{"compound": "BeSnN2", "space_group": "P3m1", "method": "r2SCAN+rVV10", "unit-cell volume [Å³]": 41.24, "number of atoms in the cell": 4, "volume per atom [Å³]": 10.31}
{"compound": "hcp tantalum", "method": "MACE-MPA-0 (machine-learned potential)", "volume of the unit cell (2 atoms) [Å³]": 37.12}
{"compound": "orthorhombic calcium hafnate", "method": "r2SCAN meta-GGA", "unit cell volume (20 atoms) [Å³]": 253.4, "volume per atom [Å³]": 12.67}
{"compound": "PuMo2Si2C", "space_group": "P4/mmm", "method": "r2SCAN meta-GGA", "volume of the unit cell [Å³]": 93.78, "number of formula units Z": 1, "volume per atom [Å³]": 15.63}
{"compound": "WS2", "space_group": "P63/mmc", "method": "PBE+D3(BJ)", "cell volume V (Z = 2) [Å³]": 104.4}
{"compound": "ThFe₂H₂", "space_group": "P6/mmm", "method": "r2SCAN meta-GGA", "unit cell volume (5 atoms) [Å³]": 60.86, "volume per atom [Å³]": 12.17}
{"compound": "MoCu₆", "space_group": "P3", "method": "r2SCAN meta-GGA", "unit cell volume [Å³]": 934.0, "number of atoms in the cell": 77}
{"compound": "CaAlCrO₄", "space_group": "Pnma", "method": "r2SCAN meta-GGA", "cell volume [Å³]": 274.7, "number of formula units Z": 4}
{"compound": "NaFePO₄ (sodium iron phosphate)", "space_group": "P2₁/c", "method": "r2SCAN+U", "volume of the conventional unit cell (28 atoms) [Å³]": 398.4}
{"compound": "Hf3Si3N8", "space_group": "Imm2", "method": "DFT-LDA", "unit cell volume [Å³]": 306.8, "number of atoms in the cell": 28}
{"compound": "MgAgSb (magnesium silver antimonide)", "space_group": "P4/mmm", "method": "r2SCAN meta-GGA", "volume of the conventional unit cell [Å³]": 268.0, "number of atoms in the cell": 12, "volume per atom [Å³]": 22.33}
{"compound": "Sr₂TeI₂", "space_group": "P3̄m1", "method": "rev-vdW-DF2", "unit-cell volume (5 atoms) [Å³]": 208.8, "volume per atom [Å³]": 41.76}
{"compound": "Al₄C₂Ge", "space_group": "R3m", "method": "LAK", "volume of the conventional unit cell (hexagonal axes) [Å³]": 300.4, "number of atoms in the cell": 21}
{"compound": "KSrNb₂O₆", "space_group": "P4/mmm", "method": "r2SCAN meta-GGA", "unit cell volume (10 atoms) [Å³]": 129.5}
{"compound": "Te₂MoO₉", "space_group": "P4/mmm", "method": "GGA-PBE", "volume of the unit cell (Z = 1) [Å³]": 166.4}
{"compound": "TaVO5", "space_group": "Pm", "method": "GGA-PBEsol", "cell volume V (Z = 1) [Å³]": 86.33, "volume per atom [Å³]": 12.33}
{"compound": "RbSrMg₄", "space_group": "F4̄3m", "method": "GGA-PBEsol", "volume of the conventional unit cell (Z = 4) [Å³]": 782.3}
{"compound": "Ag₂InGaO₄", "space_group": "P3̄m1", "method": "GGA-PBEsol", "unit cell volume [Å³]": 105.8, "number of formula units Z": 1}
{"compound": "Fe₂O₃ (ferric oxide)", "space_group": "Pbca", "method": "r2SCAN+U", "unit cell volume (40 atoms) [Å³]": 400.4, "volume per atom [Å³]": 10.01}
{"compound": "ordered Ga₀.₇₅Al₀.₂₅Se", "space_group": "P3m1", "method": "rev-vdW-DF2", "unit cell volume [Å³]": 199.9, "number of atoms in the cell": 8}
{"compound": "ordered Rb₀.₁₂₅K₁.₈₇₅BiCl₅", "space_group": "P1", "method": "HSEsol", "unit-cell volume (64 atoms) [Å³]": 1735}
{"compound": "ZrRuSi", "space_group": "P6̄2m", "method": "PET-MAD-S 1.6 (machine-learned potential)", "unit cell volume [Å³]": 142.7, "number of formula units Z": 3, "volume per atom [Å³]": 15.85}
{"compound": "K₂AgP", "space_group": "Cmcm", "method": "GGA-PBE", "unit cell volume (16 atoms) [Å³]": 464.5}
{"compound": "chalcopyrite zinc germanium phosphide", "space_group": "I4̄2d", "method": "HSE12s", "unit cell volume (16 atoms) [Å³]": 322.0}